Computed values

compound; symmetry; method; result
LiNaRb2Te2; P-4m2, No. 115; DFT (PBEsol); "cell volume 204.9 Å³; number of atoms in the cell 6"
La4SbTe3; Cmmm, No. 65; DFT (PBEsol); "cell volume 526.1 Å³; number of formula units Z 2"
IrHf3Zr2; R-3m, No. 166; MACE-MPA-0 (machine-learned potential); "cell volume (hexagonal axes) 380.5 Å³; number of atoms in the cell 18"
NaN3; P63/mmc, No. 194; r2SCAN+rVV10; cell volume (8 atoms) 110.7 Å³
ilmenite KSbO3; -; rev-vdW-DF2; cell volume (hexagonal axes, 30 atoms) 468.9 Å³
NbTa3S8; Immm, No. 71; DFT (PBEsol); "cell volume 472.7 Å³; number of atoms in the cell 24"
YZn2Al; P63/mmc; DFT (PBEsol); "cell volume 146.9 Å³; number of atoms in the cell 8"
face-centered cubic Co; -; DFT (PBE); "cell volume 43.39 Å³; number of atoms in the cell 4"
AlAg2SbSe4; Cmme, No. 67; PET-MAD-S 1.6 (machine-learned potential); "cell volume 712.1 Å³; number of formula units Z 4"
Ta2PdS4Se2; C2/m, No. 12; r2SCAN+D3(BJ); "cell volume 364.0 Å³; number of atoms in the cell 18"
Ga5P3As2; R3m, No. 160; DFT (r2SCAN); cell volume (hexagonal axes, 30 atoms) 636.5 Å³
ThSi; Pnma; r2SCAN+SOC; "cell volume (Z = 4) 194.6 Å³; volume per atom 24.32 Å³"
Ti3CrSe6S2; C2/m, No. 12; r2SCAN+rVV10; "cell volume 502.8 Å³; number of formula units Z 2; volume per atom 20.95 Å³"
Mg4CdSe5; I-4m2, No. 119; PET-MAD-S 1.6 (machine-learned potential); "cell volume 536.7 Å³; number of formula units Z 2"
Ca2CuNbO6; P21/c; DFT (r2SCAN); cell volume (20 atoms) 228.0 Å³
KFr3Cl4; Cmmm, No. 65; DFT (PBEsol); "cell volume (16 atoms) 646.2 Å³; volume per atom 40.39 Å³"
HfZr2TiO8; Cmm2; hybrid DFT (HSE06); "cell volume 289.7 Å³; number of formula units Z 2"
Ba2HfTiS6; P4mm; DFT (r2SCAN); "cell volume 239.0 Å³; number of atoms in the cell 10; volume per atom 23.90 Å³"
BeSe; P42/mnm, No. 136; PET-OMAD-S (machine-learned potential); "cell volume 141.6 Å³; number of atoms in the cell 8; volume per atom 17.70 Å³"
ScInZr2B4; Cmmm; DFT (PBEsol); "cell volume 229.1 Å³; number of formula units Z 2"
AlGaSi2As2; P3m1, No. 156; r2SCAN+rVV10; cell volume (12 atoms) 261.0 Å³
Ru2RhAl3; Cmmm; optB88-vdW; "cell volume 163.1 Å³; number of formula units Z 2"
D019 InSc3; -; r2SCAN+D4; cell volume (Z = 2) 183.3 Å³
Sc2In3N5; C2/m, No. 12; DFT (PBEsol); "cell volume 240.9 Å³; number of formula units Z 2"
Cd2SSe; R3m, No. 160; PET-OMAD-S+D3(BJ) (machine-learned potential); "cell volume (hexagonal axes) 307.1 Å³; number of formula units Z 3"
vacancy-ordered double perovskite SnCs2Cl6; Fm-3m, No. 225; DFT (r2SCAN); "cell volume 1152 Å³; number of formula units Z 4"
SiGe; R3m, No. 160; GFN1-xTB (tight binding); "cell volume (hexagonal axes) 693.5 Å³; number of formula units Z 15"
Ga3Cu2Sc; P6/mmm, No. 191; r2SCAN+SOC; "cell volume 91.81 Å³; number of atoms in the cell 6"
Pb5Ag6Eu3; Pmmn, No. 59; PBE+U; "cell volume 746.5 Å³; number of atoms in the cell 28"
In2Bi2Sb2S9; C2/m, No. 12; rev-vdW-DF2; "cell volume 734.3 Å³; number of atoms in the cell 30; volume per atom 24.48 Å³"
AlInSc4; Amm2, No. 38; DFT (r2SCAN); "cell volume (12 atoms) 266.1 Å³; volume per atom 22.17 Å³"
NbAlBa2O6; P4/mmm, No. 123; hybrid DFT (HSE06); "cell volume 127.4 Å³; number of atoms in the cell 10"